{"compound": "Na2LiSbS4", "space_group": "I-42m", "method": "r2SCAN", "unit cell volume [Å³]": 348.8, "number of atoms in the cell": 16}
{"compound": "PdTi5Te10", "space_group": "Cm", "method": "r2SCAN", "unit cell volume (Z = 2) [Å³]": 875.5, "volume per atom [Å³]": 27.36}